- InAu4Sb3O8 in R-3m: r2SCAN volume of the conventional unit cell (hexagonal axes, Z = 3) 794.4 Å³, volume per atom 16.55 Å³
- PtSe2 in R-3m: r²SCAN+D4 volume of the conventional unit cell (hexagonal axes, Z = 3) 227.6 Å³
- GaB3N3As in P3m1: HSE06 volume of the conventional unit cell (Z = 1) 72.68 Å³, volume per atom 9.086 Å³
- B20 PtAl in P213: MEAM (force field) volume of the conventional unit cell (Z = 4) 116.0 Å³
- RaSrTi2O6 in P4/mmm: HSE06 volume of the conventional unit cell (10 atoms) 124.5 Å³, volume per atom 12.45 Å³
- InAuGeSe4 in I-4: GAM volume of the conventional unit cell (Z = 2) 407.8 Å³
- tellurium dioxide in C2/c: rev-vdW-DF2 volume of the conventional unit cell 187.1 Å³, number of formula units Z 4, volume per atom 15.59 Å³
- In2Ca2O5 in Ima2: SevenNet-l3i5 (machine-learned potential) volume of the conventional unit cell 528.0 Å³, number of atoms in the cell 36, volume per atom 14.67 Å³
- ordered GeSe0.5Te0.5 in R3m: SCAN volume of the conventional unit cell (hexagonal axes) 296.4 Å³, number of atoms in the cell 12
- TaWN2 in P-6m2: SCAN volume of the conventional unit cell 41.57 Å³, number of atoms in the cell 4, volume per atom 10.39 Å³
- Ta3Nb2Fe in Cmmm: MACE-MPA-0 (machine-learned potential) volume of the conventional unit cell (Z = 2) 204.6 Å³
- Cd2Pb4Se5Te in P-3m1: B3LYP volume of the conventional unit cell 356.0 Å³, number of formula units Z 1
- SnTiSrBaO6 in F-43m: MACE-MPA-0 (machine-learned potential) volume of the conventional unit cell 535.2 Å³, number of atoms in the cell 40
- TiNb2WN4 in Pmm2: rVV10 volume of the conventional unit cell (Z = 1) 85.30 Å³, volume per atom 10.66 Å³
- ZrSi2N4 in Pm: PBEsol volume of the conventional unit cell (Z = 2) 169.7 Å³
- HfEuF7 in P21: r2SCAN volume of the conventional unit cell (18 atoms) 286.9 Å³
- SnCdCu2SeS3 in Cm: r2SCAN volume of the conventional unit cell 351.8 Å³, number of formula units Z 2
- LiAtCl6 in R-3: r²SCAN+rVV10 volume of the conventional unit cell (hexagonal axes) 601.0 Å³, number of atoms in the cell 24
- Al3CuRu2 in P4/mmm: OFR2 volume of the conventional unit cell (6 atoms) 78.63 Å³
- AlB2N2P in I-4m2: revTPSS volume of the conventional unit cell (12 atoms) 112.7 Å³
- Mg2Pd3Pt4 in C2/m: r2SCAN volume of the conventional unit cell 274.3 Å³, number of atoms in the cell 18, volume per atom 15.24 Å³
- hexagonal diamond tin: GFN1-xTB (tight binding) volume of the conventional unit cell (4 atoms) 138.1 Å³
- Ba8Sn3GeP8 in P1: PET-OMat-S (machine-learned potential) volume of the conventional unit cell 643.4 Å³, number of atoms in the cell 20
- CuAuZr2 in I4/mmm: r2SCAN volume of the conventional unit cell 146.5 Å³, number of formula units Z 2, volume per atom 18.31 Å³